Fe4Ni [I4/m, #87] by DFT (PBEsol) => unit cell volume (10 atoms) 110.9 Å³, volume per atom 11.09 Å³
Cu2B2SeS3 [C2, #5] by r2SCAN meta-GGA => unit cell volume 235.4 Å³, number of formula units Z 2, volume per atom 14.71 Å³
BaAgO2(NO3) [C222_1, #20] by r²SCAN+rVV10 => unit cell volume (32 atoms) 481.9 Å³
fluorite CdF2 [Fm-3m] by r2SCAN meta-GGA => unit cell volume 155.1 Å³, number of formula units Z 4
Ca3ErGa2 [Pmn2_1, #31] by r2SCAN meta-GGA => unit cell volume (12 atoms) 330.0 Å³
Al3InN4 [Pm-3m] by PET-OMat-S (machine-learned potential) => unit cell volume 78.39 Å³, number of formula units Z 1
Al3BP3As [Pmm2, #25] by r2SCAN meta-GGA => unit cell volume 299.5 Å³, number of atoms in the cell 16
CdAu2Ag6Zn3 [C2/m] by r2SCAN meta-GGA => unit cell volume (24 atoms) 402.3 Å³
LiAlO2 [R-3m, #166] by r2SCAN meta-GGA => unit cell volume (hexagonal axes) 194.4 Å³, number of formula units Z 6
CaO [Pm-3m, #221] by DFT (PBEsol) => unit cell volume (Z = 1) 24.24 Å³, volume per atom 12.12 Å³
Li2Pd [P6/mmm] by r2SCAN meta-GGA => unit cell volume 41.46 Å³, number of atoms in the cell 3
Pd4BiAs2 [P4_2/mnm, #136] by r2SCAN meta-GGA => unit cell volume (14 atoms) 249.6 Å³
TiPd14In [P4/mmm] by r2SCAN meta-GGA => unit cell volume (Z = 1) 242.6 Å³
YRuIrB2 [F222, #22] by DFT (PBE) => unit cell volume 582.8 Å³, number of formula units Z 8, volume per atom 14.57 Å³
Zr2Hf4SeS [Amm2] by mBEEF => unit cell volume 306.0 Å³, number of atoms in the cell 16
InB2N3 [C2/m] by DFT-LDA => unit cell volume (24 atoms) 245.8 Å³
Ti7AlO12 [P1, #1] by DFT (PBEsol) (remark: doubtful) => unit cell volume (Z = 1) 194.8 Å³
KCu7O4 [C2/m, #12] by DFT (PBE) => unit cell volume (Z = 2) 363.5 Å³, volume per atom 15.15 Å³
TaPt3 [Pm-3m, #221] by WC => unit cell volume 62.10 Å³, number of formula units Z 1
NbPtS2Se2 [Cm, #8] by rev-vdW-DF2 => unit cell volume (Z = 2) 245.0 Å³
LiCuGa2Se2S2 [C2, #5] by DFT (PBEsol) => unit cell volume 324.3 Å³, number of atoms in the cell 16
Zn2Sn2AsBiSb2 [C2, #5] by DFT (PBEsol) => unit cell volume (16 atoms) 481.4 Å³, volume per atom 30.09 Å³
ordered WS0.5Se1.5 [P3m1, #156] by PBE+D3(BJ) => unit cell volume 115.3 Å³, number of atoms in the cell 6
ZnHg3S4 [Amm2] by vdW-DF3-opt2 => unit cell volume (16 atoms) 410.4 Å³, volume per atom 25.65 Å³
AuGaSeTe [P4/mmm, #123] by DFT (PBEsol) => unit cell volume (4 atoms) 88.56 Å³
Na3BrI2 [Cc, #9] by DFT (PBEsol) => unit cell volume 970.6 Å³, number of atoms in the cell 24
CaY3Te4 [Pm-3m, #221] by r2SCAN meta-GGA => unit cell volume (Z = 1) 238.3 Å³
rock-salt KCl [Fm-3m] by PET-OMAD-S (machine-learned potential) => unit cell volume (Z = 4) 243.2 Å³
CsBi2CuSe4 [Cmc2_1, #36] by DFT (PBE) => unit cell volume 989.1 Å³, number of atoms in the cell 32
ordered Mg0.25Cd0.75O [Amm2, #38] by DFT (PBEsol) => unit cell volume 252.1 Å³, number of atoms in the cell 16
ScZrN2 [P4/nmm, #129] by r2SCAN meta-GGA => unit cell volume 93.60 Å³, number of atoms in the cell 8
Rb3KHg2Pb2 [Pm] by PET-OMAD-S (machine-learned potential) => unit cell volume (8 atoms) 324.7 Å³